First-principles data

r2SCAN predicts that tetragonal SrZn2Sn2 (No. 139) has a unit-cell volume (Z = 2) of 242.3 Å³. PBEsol predicts that Ca2SnPI3 (P4/mmm) has a unit-cell volume of 229.0 Å³ and a number of formula units Z of 1. r2SCAN predicts that fluorite-type NiSi2 has a unit-cell volume (Z = 4) of 156.1 Å³. PET-OMAD-S (machine-learned potential) gives monoclinic ZrTaNbSi6 (No. 3) a unit-cell volume (Z = 1) of 134.3 Å³ and a volume per atom of 14.93 Å³. TPSS gives Sr2PdO3 (Immm) a unit-cell volume of 183.0 Å³ and a number of atoms in the cell of 12. r2SCAN gives trigonal NaLiMgTe2 (No. 156) a unit-cell volume of 140.3 Å³ and a number of formula units Z of 1. r2SCAN+rVV10 gives tetragonal W15Sn2Bi3 (No. 123) a unit-cell volume (20 atoms) of 387.2 Å³. r2SCAN+U predicts that Na3W4O13 (I4/mmm) has a unit-cell volume (Z = 2) of 484.0 Å³. MACE-MPA-0 (machine-learned potential) predicts that monoclinic Li4HfCO6 (No. 5) has a unit-cell volume (Z = 2) of 275.1 Å³ and a volume per atom of 11.46 Å³. MACE-MPA-0 (machine-learned potential) predicts that tetragonal InLiO (No. 123) has a unit-cell volume (3 atoms) of 40.77 Å³ and a volume per atom of 13.59 Å³. HISS predicts that monoclinic MnZnCl2 (No. 12) has a unit-cell volume of 237.7 Å³ and a number of atoms in the cell of 8. HSE06 gives cubic TiCu3 (No. 221) (remark: doubtful) a unit-cell volume (Z = 1) of 54.34 Å³ and a volume per atom of 13.59 Å³.